First-principles data

LT-ZrMo2O8 by HSE06 hybrid DFT → electronic permittivity 3.24, refractive index 1.80, birefringence 0.047, reflectance below the gap 0.082, electronic polarisability 20.4 Å³ per formula unit
Ba2AlGeP in #11 by HSE06 hybrid DFT → electronic permittivity 12.2, refractive index 3.49, birefringence 0.941, reflectance below the gap 0.308, electronic polarisability 30.5 Å³ per formula unit
Cu2Al2Te3S in #5 by r²SCAN and r²SCAN+rVV10 → electronic permittivity 8.09, ionic permittivity 1.77, refractive index 2.84, birefringence 0.015, reflectance below the gap 0.230, electronic polarisability 32.9 Å³ per formula unit
Bi2Ti2O7 in P21 by r²SCANh → electronic permittivity 5.77, lowest optical vibration at Γ 39 cm⁻¹, highest vibration at Γ, with the longitudinal shift 863 cm⁻¹
Zr3Ni4Sb2As2 in #121 by r2SCAN meta-GGA → electronic permittivity 18.2, ionic permittivity 3.73, refractive index 4.26, birefringence 0.140, reflectance below the gap 0.385, electronic polarisability 42.0 Å³ per formula unit
MgRhF6 in #149 by HSE06 hybrid DFT → electronic permittivity 2.63, refractive index 1.62, birefringence 0.022, reflectance below the gap 0.056, electronic polarisability 7.80 Å³ per formula unit
Sr6GaN5 in #193 by HSE06 hybrid DFT → electronic permittivity 4.92, refractive index 2.22, birefringence 0.112, reflectance below the gap 0.143, electronic polarisability 33.8 Å³ per formula unit
CaHfO3 in #63 by r2SCAN meta-GGA (remark: has imaginary modes) → electronic permittivity 4.08, refractive index 2.02, birefringence 0.018, reflectance below the gap 0.114, electronic polarisability 7.78 Å³ per formula unit, highest polar longitudinal frequency 747 cm-1